{"formula": "SnTiS2Te2", "sg": "Pm", "xc": "PBE+D3(BJ)", "unit cell volume (6 atoms) [Å³]": 150.3}
{"formula": "PrAg4Zn", "sg": "R3m, #160", "xc": "PBEsol", "cell volume (hexagonal axes) [Å³]": 339.3, "number of formula units Z": 3, "volume per atom [Å³]": 18.85}
{"formula": "Ba2Mg2As2Se", "sg": "R-3m, #166", "xc": "r2SCAN", "unit cell volume (hexagonal axes) [Å³]": 624.1, "number of atoms in the cell": 21, "volume per atom [Å³]": 29.72}
{"formula": "ZrAuGa", "sg": "P-6m2", "xc": "HSEsol", "unit cell volume [Å³]": 108.1, "number of atoms in the cell": 6, "volume per atom [Å³]": 18.01}
{"formula": "LiHgBiF6", "sg": "P3, #143", "xc": "r2SCAN", "cell volume [Å³]": 110.0, "number of atoms in the cell": 9}
{"formula": "BaSrLa6Sc4Mg4Ge8H6", "sg": "P4mm, #99", "xc": "r2SCAN", "unit cell volume [Å³]": 633.6, "number of formula units Z": 1}
{"formula": "inverse trirutile Mn2TeO6", "sg": "P4_2/mnm, #136", "xc": "r2SCAN", "volume of the conventional unit cell [Å³]": 194.8, "number of atoms in the cell": 18}
{"formula": "Cd5ZnS4TeSe", "sg": "Pm, #6", "xc": "PBEsol", "unit cell volume [Å³]": 309.0, "number of atoms in the cell": 12}
{"formula": "Y4LaAl5", "sg": "P4/mmm", "xc": "PBEsol", "unit cell volume [Å³]": 233.7, "number of atoms in the cell": 10}
{"formula": "L21 ScCu2In", "xc": "PET-MAD-S 1.6 (machine-learned potential)", "conventional cell volume (16 atoms) [Å³]": 256.5}
{"formula": "Co6CuAg", "sg": "Pmm2, #25", "xc": "SevenNet-0 (machine-learned potential)", "cell volume V (Z = 1) [Å³]": 94.84}
{"formula": "PdAuSi4", "sg": "P4/mmm, #123", "xc": "PET-OMat-S (machine-learned potential)", "unit cell volume (6 atoms) [Å³]": 104.4}
{"formula": "Hf4VN4", "sg": "I4/m, #87", "xc": "r2SCAN", "cell volume (Z = 2) [Å³]": 221.0, "volume per atom [Å³]": 12.28}
{"formula": "fluorite-type strontium bromide", "xc": "PBEsol", "volume of the unit cell (Z = 4) [Å³]": 391.3, "volume per atom [Å³]": 32.61}
{"formula": "MgZr3O", "sg": "Pm-3m", "xc": "MS-PBEl", "unit cell volume [Å³]": 91.95, "number of atoms in the cell": 5}
{"formula": "Cs2MnF2Cl4", "sg": "I4/mmm, #139", "xc": "WC", "unit cell volume (18 atoms) [Å³]": 486.7, "volume per atom [Å³]": 27.04}